- Nb1 Si8 W3 (space group No. 10): DFT (r2SCAN) unit cell volume 164.3 Å³, number of atoms in the cell 12, volume per atom 13.69 Å³